[r2SCAN] hexagonal Sc₃Ni₂In₃ (P6̄2m, hexagonal): volume of the unit cell = 151.5 Å³, number of atoms in the cell = 8
[r2SCAN+rVV10] Au2CSe (P1): volume of the unit cell = 1460 Å³, number of formula units Z = 20
[rVV10] monoclinic InGaNSb (Cm, monoclinic): volume of the unit cell (16 atoms) = 346.0 Å³
[r2SCAN] orthorhombic Sc₃Ag₄Ge₂Si₂ (Immm, orthorhombic): volume of the unit cell (Z = 2) = 395.1 Å³